We ran GGA-PBEsol on the magnesium selenide MgSe in #8 and found that its unit cell volume (12 atoms) is 313.7 Å³ and its volume per atom is 26.15 Å³. We ran r2SCAN+U on the rubidium nickel fluoride RbNiF4 in #127 and found that its unit cell volume is 168.7 Å³ and its number of formula units Z is 2.